Simulation summary

## monoclinic SnWMoSe6 (tin tungsten molybdenum selenide) (Cm)
r2SCAN+rVV10 results
volume of the unit cell (Z = 2): 406.7 Å³

## cubic Mg-Ir-Ag-Al compound MgIrAgAl (F-43m)
r2SCAN results
volume of the unit cell: 242.7 Å³
number of formula units Z: 4

## cubic Pu-In compound PuIn3 (Pm-3m)
r2SCAN results
volume of the unit cell: 100.5 Å³
number of formula units Z: 1

## CoPd2Fe (P4/mmm)
PBE results
volume of the unit cell (4 atoms): 54.33 Å³
volume per atom: 13.58 Å³

## In3GaB2P6 (P3m1)
r2SCAN-L results
volume of the unit cell (12 atoms): 239.9 Å³
volume per atom: 20.00 Å³

## orthorhombic TiIr3O8 (titanium iridium oxide) (Cmmm)
PBEsol results
volume of the unit cell: 254.6 Å³
number of formula units Z: 2
volume per atom: 10.61 Å³

## V3PdCu (Fmm2)
HISS results
volume of the unit cell: 260.1 Å³
number of atoms in the cell: 20
volume per atom: 13.01 Å³

## monoclinic Au2BiS3 (gold bismuth sulfide) (P21/c)
PET-OMat-S (machine-learned potential) results
volume of the unit cell (24 atoms): 604.5 Å³

## tetragonal Hg5S4Se (I-4m2)
PBEsol results
volume of the unit cell: 522.6 Å³
number of formula units Z: 2

## monoclinic SnTaVS6 (tin tantalum vanadium sulfide) (Cm)
r2SCAN+D3(BJ) results
volume of the unit cell: 371.5 Å³
number of formula units Z: 2
volume per atom: 20.64 Å³

## monoclinic AgMgGaTe3 (silver magnesium gallium telluride) (Cc)
r2SCAN+rVV10 results
volume of the unit cell (Z = 4): 749.8 Å³

## cubic ZrRuFeSi (zirconium ruthenium iron silicide) (F-43m)
PBEsol results
volume of the unit cell: 218.3 Å³
number of atoms in the cell: 16

## monoclinic hafnium titanate (P2/c)
r2SCAN+U results
volume of the unit cell (12 atoms): 133.3 Å³

## rhombohedral zinc silicon nitride (R3m)
LDA results
volume of the unit cell (hexagonal axes, Z = 3): 122.7 Å³

## monoclinic IrInS4 (iridium indium sulfide) (P2/m)
PBEsol results
volume of the unit cell (6 atoms): 112.9 Å³

## orthorhombic TiRu3B2 (titanium ruthenium boride) (Pnma)
r2SCAN results
volume of the unit cell: 805.7 Å³
number of atoms in the cell: 72
volume per atom: 11.19 Å³

## K3Au3Sb2 (R-3m)
PBE results
volume of the unit cell (hexagonal axes, 24 atoms): 766.2 Å³

## orthorhombic Y-Pd-In compound YPdIn2 (Cmcm)
r2SCAN results
volume of the unit cell: 352.2 Å³
number of atoms in the cell: 16
volume per atom: 22.01 Å³

## hexagonal TaBeGe (tantalum beryllium germanide) (P63/mmc)
r2SCAN results
volume of the unit cell: 80.64 Å³
number of atoms in the cell: 6
volume per atom: 13.44 Å³

## YNiSn (Pnma)
PBE results
volume of the unit cell: 246.6 Å³
number of formula units Z: 4

## orthorhombic Nb-Mo compound NbMo5 (Cmmm)
LDA results
volume of the unit cell (12 atoms): 185.0 Å³

## monoclinic Mg-Pt-Ag compound Mg2PtAg3 (P2/m)
PBEsol results
volume of the unit cell: 100.2 Å³
number of atoms in the cell: 6

## hexagonal Li-Rh-Bi compound Li2Rh4Bi3 (P63/mcm)
r2SCAN+rVV10 results
volume of the unit cell (18 atoms): 313.2 Å³
volume per atom: 17.40 Å³

## CsTl3Sn4S6 (R3)
r2SCAN+rVV10 results
volume of the unit cell (hexagonal axes): 1394 Å³
number of atoms in the cell: 42
volume per atom: 33.19 Å³

## hexagonal AgLaCdF6 (silver lanthanum cadmium fluoride) (P-6)
PET-MAD-S 1.6 (machine-learned potential) results
volume of the unit cell: 121.6 Å³
number of formula units Z: 1

## tetragonal yttrium niobate (I41/a)
r2SCAN-L results
volume of the unit cell: 296.9 Å³
number of formula units Z: 4

## KCN (Pmmn)
LDA results
volume of the unit cell (6 atoms): 120.8 Å³

## cubic Dy-Cu-Ag compound DyCu4Ag (F-43m)
r2SCAN results
volume of the unit cell: 353.0 Å³
number of atoms in the cell: 24
volume per atom: 14.71 Å³

## Ba3Fe7O12(BO3) (R3)
r2SCAN results
volume of the unit cell (hexagonal axes, Z = 3): 1079 Å³

## triclinic PbMoSe4 (lead molybdenum selenide) (P-1)
r2SCAN results
volume of the unit cell (12 atoms): 316.8 Å³
volume per atom: 26.40 Å³

## orthorhombic CsHg2AlTe4 (cesium mercury aluminum telluride) (I222)
PET-OMat-S (machine-learned potential) results
volume of the unit cell: 675.0 Å³
number of formula units Z: 2
volume per atom: 42.19 Å³

## tetragonal Mg-In-Ga compound Mg5In2Ga (I4/mmm)
r2SCAN results
volume of the unit cell: 343.0 Å³
number of atoms in the cell: 16